{"compound": "half-Heusler SnIrTa", "method": "PET-OMAD-S (machine-learned potential)", "lowest optical phonon at the zone centre (negative if imaginary) [cm⁻¹]": 159.1, "mean linear thermal expansion coefficient at 300 K [10⁻⁶/K]": 6.208, "mean Grüneisen parameter at 300 K": 1.829, "heat capacity at constant pressure at 300 K [J/(mol K)]": 72.27, "entropy at 298.15 K [J/(mol K)]": 107.94}
{"compound": "Mn6O", "space_group": "P-31m", "method": "PBEsol+DMFT", "electronic heat capacity coefficient γ [mJ/(mol K²)]": 36.078}
{"compound": "β-V2O5P", "space_group": "I4_1/amd", "method": "r2SCAN", "energy above hull [meV/atom]": 0.0, "cohesive energy [eV/atom]": 5.91, "states at Fermi level [per eV per atom]": 0.13, "unenhanced Sommerfeld coefficient [mJ/(mol K²)]": 2.48, "density [g/cm³]": 3.94}
{"compound": "RuMnO4", "space_group": "I4_1md", "method": "r2SCAN", "energy above hull [meV/atom]": 4, "cohesive energy [eV/atom]": 5.08, "states at Fermi level [per eV per atom]": 0.15, "unenhanced Sommerfeld coefficient [mJ/(mol K²)]": 2.10, "density [g/cm³]": 6.16}
{"compound": "Pd4YCa", "space_group": "F-43m", "method": "r2SCAN", "energy above hull [meV/atom]": 54, "cohesive energy [eV/atom]": 4.53, "states at Fermi level [per eV per atom]": 0.60, "unenhanced Sommerfeld coefficient [mJ/(mol K²)]": 8.46, "density [g/cm³]": 8.21}
{"compound": "ZrPdSi", "space_group": "F-43m", "method": "PET-OMAD-S (machine-learned potential)", "lowest optical phonon at the zone centre (negative if imaginary) [cm⁻¹]": 225.0, "mean linear thermal expansion coefficient at 300 K [10⁻⁶/K]": 9.116, "mean Grüneisen parameter at 300 K": 1.920, "heat capacity at constant pressure at 300 K [J/(mol K)]": 69.57, "entropy at 298.15 K [J/(mol K)]": 86.49}
{"compound": "MoCrSr2O6", "space_group": "C2/m", "method": "r²SCAN+U", "isochoric heat capacity (50 K) [J/(mol K)]": 32, "isochoric heat capacity (100 K) [J/(mol K)]": 88, "isochoric heat capacity (200 K) [J/(mol K)]": 161, "isochoric heat capacity (298 K) [J/(mol K)]": 197, "isochoric heat capacity (600 K) [J/(mol K)]": 233, "isochoric heat capacity (1000 K) [J/(mol K)]": 243}
{"compound": "iron diboride (FeB2)", "space_group": "Pnma", "method": "r²SCAN, harmonic, at constant volume", "harmonic heat capacity at 298 K by r2SCAN [J/(mol K)]": 47.1}